Simulation summary

| Compound | Space group | System | Functional | Remark | Formation energy [eV] |
|---|---|---|---|---|---|
| CaPd₆In₆ | #12 | neutral In-on-Pd antisite (In(Pd)) (site 1 of 2), 26-atom host supercell, chemical potentials taken from the elemental phases | PET-OMat-S (machine-learned potential) | - | 0.90 |
| Sc4PdAg3 | P4/mmm | neutral Sc vacancy, site 2g at 0 0 0.12, Sc-rich | r2SCAN | - | 1.82 |
| Ta2W2SSe7 | P3m1 | neutral Ta vacancy (site 1 of 2), 48-atom cell, from the pure elements | SevenNet-0 (machine-learned potential) | doubtful: it includes the strain energy of another functional's geometry | 2.50 |
| K3NaSn2Se | Fd-3m | neutral Se vacancy, Se-rich | r2SCAN+rVV10 | - | 3.80 |
| Y₆GaAs₂Se₃ | #12 | neutral As-on-Se antisite (As(Se)) (site 1 of 2), 36-atom host supercell, chemical potentials taken from the elemental phases | PET-OMat-S (machine-learned potential) | - | 0.68 |
| ordered ZnSe₀.₁₂₅Te₀.₈₇₅ | #8 | neutral Te-site vacancy (V(Te)) (site 4 of 5), 32-atom host supercell, chemical potentials taken from the elemental phases | PBEsol | - | 2.99 |
| Zn₃Ta₂O₈ | #15 | neutral O-site vacancy (V(O)), 8f (0.2, 0.38, 0.35), under oxygen-rich growth conditions | r2SCAN | - | 5.16 |
| CdIn₄As₄S | #160 | neutral S-site vacancy (V(S)), sulfur chemical potential at its upper limit | r2SCAN+rVV10 | - | 2.83 |
| Rh₅NiAl₄ | #123 | neutral Al-site vacancy (V(Al)) (8-fold site), 40-atom host supercell, chemical potentials taken from the elemental phases | PBEsol | - | 3.18 |
| In₇P₅As₂ | #1 | neutral In-site vacancy (V(In)) (site 5 of 7), 28-atom host supercell, chemical potentials taken from the elemental phases | r2SCAN | - | 4.39 |
| HfPtPd₂Te₈ | #156 | neutral Te self-interstitial (Teᵢ), 36-atom host supercell, chemical potentials taken from the elemental phases | PET-MAD-S 1.6 (machine-learned potential) | - | 1.08 |
| IrPd₃Ni₄Si₈ | #8 | neutral Ni-site vacancy (V(Ni)) (site 2 of 3), 32-atom host supercell, chemical potentials taken from the elemental phases | PBEsol | - | 2.14 |